[HSE06 hybrid DFT] KCO₃ in #167: G_Hill = 5.13 GPa, Young's modulus (Voigt–Reuss–Hill average) = 13.94 GPa, C11 = 28.15 GPa, C12 = 13.01 GPa, C13 = 13.59 GPa, C33 = 17.52 GPa
[r²SCAN+U] double perovskite Ba₂MnWO₆ in #225: ρ = 7.28 g/cm3, energy above the lowest-energy combination of other phases = -59 meV/atom
[r²SCAN+rVV10] Cs₂BaTlSb₂ in #26: ωp = 1.96 eV, rms electron group velocity at EF = 5.41 ×10⁵ m/s, interconnect figure of merit ρλ = 79.5 ×10⁻¹⁶ Ω m², ωp,min = 0.36 eV, ħω_p (max) = 3.32 eV, resistivity scaling figure of merit ρλ for the best axis = 28.4 ×10⁻¹⁶ Ω m²
[DFT (PBEsol)] CuAg2SnSe4 in I-4: ρ = 5.995 g/cm3, ⟨dNN⟩ = 2.444 angstrom, a = 5.875 angstrom, cell parameter along the c axis = 11.46 angstrom, mean bond length between the Cu site and its 4 nearest neighbours = 2.362 angstrom
[r2SCAN meta-GGA] CrNiPd₁₄ in #38: magnetization M = 0.08 μB per atom
[r2SCAN meta-GGA] NbPdSi in #107: basal-plane ρλ = 11.27 10⁻¹⁶ Ω m², ρλ along the c-axis = 31.39 10⁻¹⁶ Ω m²
[r2SCAN meta-GGA] Ti₄CuGaN₂ in #187: formation energy = -1.17 eV per atom
[r²SCAN+rVV10] MgIn₂Te₄ in #111: In 5s electron count per atom (filled states) = 1.1, occupied In 5s band center relative to the valence band maximum = -5.69 eV, In 5p electron count per atom (filled states) = 1.7, Te 5s electron count per atom (filled states) = 1.8, occupied Te 5s band center relative to the valence band maximum = -10.47 eV, Te 5p electron count per atom (filled states) = 4.6
[r2SCAN meta-GGA] YAg₃Si₂O₇ in #176: magnetization M = 0.00 μB per atom
[r²SCAN with HSE06's shift] amorphous Si21Te79 (remark: a learned potential made the glass; this method failed a lab check: Tauc gap, between like materials): theoretical Tauc gap = 0.889 eV
[r²SCAN with spin–orbit coupling] Cs2NaTbCl6 in Fm-3m, holes: 900 K Seebeck coefficient when doped to 1e+18 carriers per cubic centimeter = 832 uV/K, 900 K Seebeck coefficient when doped to 1e+19 carriers per cubic centimeter = 634 uV/K, 900 K Seebeck coefficient when doped to 1e+20 carriers per cubic centimeter = 436 uV/K, 900 K Seebeck coefficient when doped to 1e+21 carriers per cubic centimeter = 238 uV/K
[r2SCAN meta-GGA] Li₂MnBr₂Cl₂ in #65, periodic 1/1 multilayer: magnetization M = 0.71 μB per atom